{"compound": "Ta6Fe7", "space_group": "R-3m", "method": "r²SCAN", "volume of the conventional unit cell (hexagonal axes) [Å³]": 556.9, "number of formula units Z": 3, "volume per atom [Å³]": 14.28}